Computed values

crystal, symmetry, case, functional, DFT (RPBE) adsorption energy for H* [eV], DFT (RPBE) adsorption energy for S* [eV], DFT-RPBE ΔΔE_ads(H − S) [eV]
CoPt4, I4/mmm, (105) surface, RPBE, -0.38, -1.441, 1.06